Calculated properties

With DFT (r2SCAN), we obtain for tetragonal Y5In2As (#140) a CIE 1976 lightness of 74, an a* of 3, a b* value of 4 and a chroma C* of 5.